Calculated properties

crystal & symmetry & method & result \\
\hline
LaPd2P2 & I4/mmm & r2SCAN meta-GGA & resistivity at 300 K of a square wire 8 nm wide in r2SCAN 34.9 μΩ cm \\
ZrTi3As2 & I4mm & r2SCAN meta-GGA & resistivity at 300 K of a square wire 8 nm wide in r2SCAN 41.9 μΩ cm \\
RaAl4 & I4/mmm & r2SCAN meta-GGA & resistivity at 300 K of a square wire 8 nm wide in r2SCAN 46.3 μΩ cm \\
Th2BeAl2Si & Imm2 & r2SCAN meta-GGA & resistivity at 300 K of a square wire 8 nm wide in r2SCAN 60.8 μΩ cm \\
Hf2SnB2 & P-6m2 & r2SCAN meta-GGA & resistivity at 300 K of a square wire 8 nm wide in r2SCAN 22.4 μΩ cm \\
LaThB4C4 & P4/m & r2SCAN meta-GGA & resistivity at 300 K of a square wire 8 nm wide in r2SCAN 40.2 μΩ cm \\
TiAl2Si & I-4m2 & r2SCAN meta-GGA & resistivity at 300 K of a square wire 8 nm wide in r2SCAN 86.7 μΩ cm; thermal conductivity of the electrons at 300 K 21 W/(m K) \\
YNi2P2 & I4/mmm & r2SCAN meta-GGA & resistivity at 300 K of a square wire 8 nm wide in r2SCAN 26.3 μΩ cm \\
Pt2AgIn & I4/mmm & r2SCAN meta-GGA & resistivity at 300 K of a square wire 8 nm wide in r2SCAN 13.8 μΩ cm \\
ScCoAl5 & P4/mmm & r2SCAN meta-GGA & resistivity at 300 K of a square wire 8 nm wide in r2SCAN 21.1 μΩ cm \\
CaYTe2 & P4/mmm & r2SCAN meta-GGA & resistivity at 300 K of a square wire 8 nm wide in r2SCAN 41.3 μΩ cm \\